crystal  symmetry  theory  result
BaAl2Se2S2  Fddd  HSE06  unit-cell volume 6093 Å³; number of formula units Z 32
SnSiO4  Cmmm  PW91  conventional cell volume 122.2 Å³; number of formula units Z 2; volume per atom 10.18 Å³
Li3TaO4  P2/c  r2SCAN  unit cell volume 446.4 Å³; number of formula units Z 6
Ag4SnSb  P4/mmm  rev-vdW-DF2  unit cell volume (Z = 1) 121.2 Å³; volume per atom 20.20 Å³
BaTe3  P-421m  PBEsol  volume of the unit cell (8 atoms) 264.0 Å³
Ca3IrO6  Fm-3m  SCAN  volume of the conventional unit cell 533.7 Å³; number of formula units Z 4
TaWSe8  P422  r2SCAN  conventional cell volume (10 atoms) 226.0 Å³
SrAgPt2Sn  I-4m2  optB88-vdW  cell volume (10 atoms) 225.4 Å³; volume per atom 22.54 Å³
CaMgW2O8  I-4  PBEsol  conventional cell volume (Z = 2) 284.0 Å³; volume per atom 11.83 Å³
RePTe  Pmn21  r²SCANh  volume of the conventional unit cell (6 atoms) 111.3 Å³
β-NiZn  Pm-3m  MACE-MPA-0 (machine-learned potential)  cell volume (Z = 1) 24.14 Å³
MgTe  R3m  PBEsol  unit cell volume (hexagonal axes) 600.8 Å³; number of atoms in the cell 18; volume per atom 33.38 Å³
TiCo3B  Pm-3m  rSCAN  conventional cell volume (Z = 1) 52.83 Å³
BeCd2S3  I-4m2  TM  unit cell volume 251.3 Å³; number of atoms in the cell 12
B2 CoAl  Pm-3m  PBE  cell volume (Z = 1) 23.14 Å³
Hf5GaSn3  P63/mcm  r²SCAN+rVV10  conventional cell volume 367.7 Å³; number of atoms in the cell 18